First-principles data

SrCa3O4 in No. 12; r2SCAN; magnetic moment per formula unit 0.00 μB
Mn4Co3Ni in No. 123; PBEsol; magnetic moment per formula unit 16.54 μB